[DFT (r2SCAN)] BaSnTeO6 (P-31c): phonon contribution to the entropy (T = 50 K) = 19.8 J/(mol K), phonon contribution to the entropy (T = 100 K) = 56.7 J/(mol K), phonon contribution to the entropy (T = 200 K) = 126.9 J/(mol K), phonon contribution to the entropy (T = 298 K) = 188.1 J/(mol K), phonon contribution to the entropy (T = 600 K) = 321.3 J/(mol K), phonon contribution to the entropy (T = 1000 K) = 430.2 J/(mol K)
[DFT (r2SCAN)] Ca4RhAu (C2/c): E_hull = 0.0 meV per atom, cohesive energy (E_coh) = 3.39 eV per atom, density of states at the Fermi level = 0.52 per eV per atom, bare linear specific-heat coefficient γ_b = 7.26 mJ/(mol K²), D_calc = 4.50 g/cm3, heat of formation with spin-orbit effects included = -0.523 eV per atom
[PBEsol+DMFT] NbIrSi (Imma): γ = 4.065 mJ/(mol K²)
[PBEsol+DMFT] Co4Ni4N (I4/mmm), uniaxial [001] strain of +3.6%: γ = 137.97 mJ/(mol K²)
[PBEsol+DMFT] Nb2RuCo3(10-10) (P6_3/mmc), 4.1 Å thin film: γ = 36.396 mJ/(mol K²)
[DFT (r2SCAN)] La2Co5B4 (C2/m): E_hull = 127 meV per atom, cohesive energy (E_coh) = 5.38 eV per atom, density of states at the Fermi level = 0.50 per eV per atom, bare linear specific-heat coefficient γ_b = 12.9 mJ/(mol K²), D_calc = 7.39 g/cm3
[r2SCAN+rVV10] Bi2SbAs (R-3m): E_hull = 67 meV per atom, cohesive energy (E_coh) = 2.70 eV per atom, density of states at the Fermi level = 0.13 per eV per atom, bare linear specific-heat coefficient γ_b = 1.20 mJ/(mol K²), D_calc = 8.81 g/cm3, heat of formation with spin-orbit effects included = 0.085 eV per atom
[r2SCAN+rVV10] a-(SiO2)0.74(SrO)0.26 (remark: a learned potential made the glass): vibrational entropy at 300 K = 2.04 k_B per atom, zero point energy E_ZP = 93.1 meV per atom
[DFT (r2SCAN)] La8Zn2Ga (C2/m): E_hull = 45 meV per atom, cohesive energy (E_coh) = 3.61 eV per atom, density of states at the Fermi level = 0.93 per eV per atom, bare linear specific-heat coefficient γ_b = 24.0 mJ/(mol K²), D_calc = 6.32 g/cm3
[PBEsol+DMFT] VRh (P4/mmm), +3.38% shear strain between [110] and [001]: γ = 7.218 mJ/(mol K²)
[DFT (r2SCAN)] Cr2RhPt9 (P4/mmm): E_hull = 6 meV per atom, cohesive energy (E_coh) = 5.53 eV per atom, density of states at the Fermi level = 1.28 per eV per atom, bare linear specific-heat coefficient γ_b = 36.1 mJ/(mol K²), D_calc = 18.25 g/cm3, heat of formation with spin-orbit effects included = -0.221 eV per atom
[r2SCAN+rVV10, harmonic, at constant volume] CuSn2Sb3 (Cc): C_v (r2SCAN, harmonic, T = 298 K) = 144.0 J/(mol K)